First-principles data

Fm-3m K2SnCl6(110) on Fm-3m Mg2Sn(110) was studied in r2SCAN+rVV10, where its interface separation energy equals 1.06 J/m^2, its shortest distance across the interface equals 2.40 Å and its interface dipole (ID) equals 0.402 eV.

orthorhombic Ir11Zn6B5 (iridium zinc boride) in No. 25 was studied in r2SCAN, where its ħω_p equals 4.30 eV, its Fermi velocity vF (rms) equals 5.92 ×10⁵ m/s, its λ × ρ0 equals 16.9 ×10⁻¹⁶ Ω m², its lowest plasma frequency ωp equals 2.87 eV, its maximum plasma energy ħω_p equals 6.22 eV and its product of bulk resistivity and mean free path (ρ0λ) along the optimal axis equals 8.76 ×10⁻¹⁶ Ω m².

triclinic intermetallic ScCr2Zn in No. 1 was studied in r2SCAN, where its ρ equals 5.49 g/cm³ and its cohesive energy equals 3.21 eV/atom.

Within r2SCAN, monoclinic La3Ga2CrO9 (lanthanum gallium chromium oxide) in No. 5 is found to have a largest atom-resolved magnetic moment of 2.35 μ_B, a saturation magnetisation μ_0M_s of 0.00 T and a lowest energy among non-FM spin configurations, referenced to FM of -28 meV per magnetic atom.

tetragonal intermetallic HfNiRhZn in No. 119 was studied in r2SCAN, where its shear modulus of elasticity equals 67.5 GPa, its tensile modulus equals 180 GPa, its Poisson's ratio equals 0.34, its ρ equals 11.7 g/cm³, its hydrostatic bulk modulus equals 183 GPa and its universal elastic anisotropy (AU) equals 1.2.

tetragonal intermetallic Y2MgGa9 in No. 123 was studied in r2SCAN (remark: metallic, and in good metals electrons carry most of the heat), where its bulk modulus divided by modulus of rigidity equals 2.25, its longitudinal speed of sound equals 4.19 km/s, its shear wave velocity equals 2.21 km/s, its average sound velocity equals 2.48 km/s, its TD equals 278 K and its theoretical minimum κL equals 0.68 W/(m K).

Within r2SCAN, tetragonal intermetallic Sc2PdAl in No. 123 is found to have a spectral width of the hyperbolic regime of 0.00 eV and an average interband ε₂ between 800 and 2500 nm of 32.

Within r2SCAN, orthorhombic intermetallic Mg14HfSn in No. 38 is found to have a shear modulus of elasticity of 22.0 GPa, a tensile modulus of 56.9 GPa, a Poisson's ratio of 0.29, a ρ of 2.97 g/cm³, a hydrostatic bulk modulus of 46.1 GPa and a universal elastic anisotropy (AU) of 0.44.

Within PBEsol, rhombohedral Mg2GeZn2O5 in No. 160 (in the Mg2CdZn2O5 lattice) is found to have a min. optical phonon freq. at Γ (imag. as negative) of -62.89 cm^-1.

hexagonal intermetallic ScAg3Zn2 in No. 194 was studied in r2SCAN, where its real relative permittivity (n² − k²) at 633 nm equals -9.9 and its imaginary permittivity ε″ at 633 nm equals 9.6.

In the lab, KZr2(PO4)3 (R-3c) shows a density of 3.194 g/cm³ (kosnarite, single crystal, measured specific gravity). rhombohedral KZr2(PO4)3 in No. 167 was studied in r2SCAN, where its energy above hull (E_hull) equals 0.0 meV per atom, its cohesive energy equals 6.11 eV/atom and its ρ equals 3.15 g/cm³.

trigonal YInTeO6 in No. 149 was studied in r2SCAN shifted to the HSE06 gap, where its refractive index for 589 nm light polarised normal to the c axis equals 1.92 and its real part of the refractive index for E ∥ c at 589 nm equals 1.87.